| formula | space group | theory | result |
|---|---|---|---|
| Tc3Ir | P63/mmc | r2SCAN | ρλ along the worst axis 8.43 ×10⁻¹⁶ Ω m² |
| palladium monoselenide (PdSe) | R3m | r2SCAN | ρλ along the worst axis 42.5 ×10⁻¹⁶ Ω m² |
| Y4NiB14 | P4/mnc | r2SCAN | ρλ along the worst axis 47.7 ×10⁻¹⁶ Ω m² |
| CuAu2InTe4 | I-42m | r²SCAN+rVV10 | ρλ along the worst axis 24.9 ×10⁻¹⁶ Ω m² |
| Y2CuSn | Amm2 | r2SCAN | ρλ along the worst axis 48.7 ×10⁻¹⁶ Ω m² |
| La3Rh4In4 | Immm | r2SCAN | ρλ along the worst axis 32.7 ×10⁻¹⁶ Ω m² |
| RhGe2Te2Se2 | C2/m | r²SCAN+rVV10 | ρλ along the worst axis 48.7 ×10⁻¹⁶ Ω m² |
| MnNi14Al | P4/mmm | r2SCAN | ρλ along the worst axis 10.0 ×10⁻¹⁶ Ω m²; spin polarization of the current 68 % |
| calcium ferrate(IV) (CaFeO3) | Imma | r²SCAN+U | ρλ along the worst axis 39.2 ×10⁻¹⁶ Ω m²; spin polarization of the current 100 % |
| Mg2Ni7P4 | Pmn21 | r2SCAN | ρλ along the worst axis 34.3 ×10⁻¹⁶ Ω m² |
| Ti4Zn3 | P6/mmm | r2SCAN | ρλ along the worst axis 13.3 ×10⁻¹⁶ Ω m²; spin polarization of the current -4 % |
| Ag3Au6Ge | P21/m | r2SCAN | ρλ along the worst axis 17.3 ×10⁻¹⁶ Ω m² |
| CaPdAu | Imma | r2SCAN | ρλ along the worst axis 22.2 ×10⁻¹⁶ Ω m² |
| Ca4ScSn3 | I4/mcm | r2SCAN | ρλ along the worst axis 392 ×10⁻¹⁶ Ω m² |
| NbCoRhPt | Pmmm | r2SCAN | ρλ along the worst axis 44.8 ×10⁻¹⁶ Ω m² |
| TmCoSn | Pnma | r2SCAN | ρλ along the worst axis 41.9 ×10⁻¹⁶ Ω m² |